First-principles data

[DFT-r2SCAN] Au2TiZr5 [P-4m2, tetragonal]: ⟨q_Bader⟩(Zr) = 0.80 e, ⟨q_Bader⟩(Ti) = 0.78 e, ⟨q_Bader⟩(Au) = -2.39 e
[DFT-r2SCAN] Na3NO4 [Pbca]: ⟨q_Bader⟩(Na) = 0.88 e, ⟨q_Bader⟩(N) = 0.83 e, ⟨q_Bader⟩(O) = -0.87 e
[DFT-r2SCAN] RhMn2Cr [P4/mmm, tetragonal]: ⟨q_Bader⟩(Cr) = 0.35 e, ⟨q_Bader⟩(Mn) = 0.42 e, ⟨q_Bader⟩(Rh) = -1.19 e
[DFT-r2SCAN] Sn3Ni12Ta [P4/mmm, tetragonal]: ⟨q_Bader⟩(Ta) = 1.36 e, ⟨q_Bader⟩(Ni) = -0.25 e, ⟨q_Bader⟩(Sn) = 0.55 e
[r²SCAN+rVV10] C12H10N4O6 [C2/c, monoclinic]: ⟨q_Bader⟩(C) = 0.21 e, ⟨q_Bader⟩(H) = 0.10 e, ⟨q_Bader⟩(O) = -0.52 e, ⟨q_Bader⟩(N) = -0.11 e
[DFT-r2SCAN] Ba2GdPaO6 [C2/m]: ⟨q_Bader⟩(Ba) = 1.57 e, ⟨q_Bader⟩(Gd) = 2.13 e, ⟨q_Bader⟩(Pa) = 2.89 e, ⟨q_Bader⟩(O) = -1.36 e
[DFT-r2SCAN] CuBaCsF6 [C2/m, monoclinic]: ⟨q_Bader⟩(Cs) = 0.94 e, ⟨q_Bader⟩(Ba) = 1.73 e, ⟨q_Bader⟩(Cu) = 1.68 e, ⟨q_Bader⟩(F) = -0.72 e
[DFT-r2SCAN] Na2C2 [I41/acd, tetragonal]: ⟨q_Bader⟩(Na) = 0.85 e, ⟨q_Bader⟩(C) = -0.85 e
[DFT-r2SCAN] MnV2 [Cmcm, orthorhombic]: ⟨q_Bader⟩(V) = 0.41 e, ⟨q_Bader⟩(Mn) = -0.82 e
[DFT-r2SCAN] Sn2PtLa [Cmcm, orthorhombic]: ⟨q_Bader⟩(La) = 1.52 e, ⟨q_Bader⟩(Pt) = -1.47 e, ⟨q_Bader⟩(Sn) = -0.03 e
[r²SCAN+U] MnCo3La4O12 [P-1, triclinic]: ⟨q_Bader⟩(La) = 2.16 e, ⟨q_Bader⟩(Co) = 1.51 e, ⟨q_Bader⟩(Mn) = 1.97 e, ⟨q_Bader⟩(O) = -1.26 e
[DFT-r2SCAN] AlV3O9 [C2/c]: ⟨q_Bader⟩(Al) = 2.61 e, ⟨q_Bader⟩(V) = 2.32 e, ⟨q_Bader⟩(O) = -1.06 e
[r²SCAN+rVV10] Sr4AlSb4 [P42/nmc]: ⟨q_Bader⟩(Sr) = 1.41 e, ⟨q_Bader⟩(Al) = 1.57 e, ⟨q_Bader⟩(Sb) = -1.81 e
[DFT-r2SCAN] Al4GaAg3Ba2 [P-4m2, tetragonal]: ⟨q_Bader⟩(Ba) = 1.22 e, ⟨q_Bader⟩(Ag) = -1.40 e, ⟨q_Bader⟩(Ga) = -0.94 e, ⟨q_Bader⟩(Al) = 0.68 e
[r²SCAN+rVV10] Ba2PF [P3m1]: ⟨q_Bader⟩(Ba) = 1.37 e, ⟨q_Bader⟩(P) = -1.84 e, ⟨q_Bader⟩(F) = -0.90 e
[DFT-r2SCAN] YSc2Zn9 [R-3m]: ⟨q_Bader⟩(Y) = 1.62 e, ⟨q_Bader⟩(Sc) = 1.48 e, ⟨q_Bader⟩(Zn) = -0.51 e